DFT results

Task: estimate the r²SCAN result for Sc4CoNi2Au [R-3m].
Answer: N(EF) including spin-orbit coupling 0.53 per eV per atom

Task: estimate the r²SCAN result for Na2BaSiO4 [P213].
Answer: volumetric mass density 4.20 g cm⁻³, decomposition energy ΔEd (compound minus competing phases) 54 meV per atom and atomisation energy per atom 5.18 eV atom⁻¹

Q: What does r²SCAN give for Nd2(CO3)3 [I213] (remark: 4f levels left out)?
A: The computed band gap is 6.20 eV.

Q: What does r2SCAN+rVV10 give for cubic NaCl(110) covered by zinc-blende BeTe(110), lattice match 4?
A: The work of interfacial separation is 0.285 J m⁻², the shortest interfacial contact distance is 2.00 angstrom and the interface dipole Δ is 2.07 eV.